First-principles data

formula  space group  system  method  remark  result
B2 ScAl(211) surface  Pm3̄m  -  r2SCAN  -  surface energy per unit area 1.5 J/m²
BaSrLaBiO₆  Pc  -  r2SCAN  -  bulk modulus divided by modulus of rigidity 2.44; longitudinal wave velocity 4.96 km/s; shear sound velocity 2.55 km/s; mean sound speed 2.86 km/s; Θ_D 335 K; lower limit of lattice thermal conductivity 0.87 W/m-K
Ac₃Cu₂CmO₈  P4mm  -  r²SCAN+U  -  largest sphere-integrated spin magnetic moment 6.33 μ_B
ScSiSe3  R-3  temperature: 600, bands: hse06, carriers: electrons, doping: 19  r²SCAN's bands fitted to HSE06's (with spin-orbit coupling)  -  HSE06 band gap of the underlying bands, including spin–orbit coupling 2.02 eV
MnCo₂Al₄  R3̄m  -  r2SCAN  -  ε″ (interband, 3 eV) 10; ε″ (interband, 5 eV) 12
Rb3Pa3HfSe8  R-3m  -  r²SCAN+rVV10  -  energy above the ground-state hull 51 meV per atom; cohesive energy per atom 4.97 eV/atom; D_calc 6.20 g cm⁻³; formation energy per atom including spin-orbit coupling -1.541 eV/atom
TeSe₃O  P1  +2% (010) biaxial strain, out-of-plane dimension fixed  MACE-MPA-0 (machine-learned potential)  without LO-TO splitting  highest phonon wavenumber at q = 0 (without LO–TO splitting) 541 cm⁻¹
TiIr₂  C2/m  -  r2SCAN  -  abs. cross section per particle volume (small sphere in water, 400–700 nm) 6.9 μm²/μm³; abs. cross section per particle volume (small sphere in water, 700–1350 nm) 3.2 μm²/μm³